DFT results

According to r2SCAN meta-GGA, GaGdGe2O7 (P2_1/c) has a hole effective mass along the a axis of 2.3 m0, a hole effective mass along b of 8.4 m0 and an effective mass of holes along c* of 34 m0.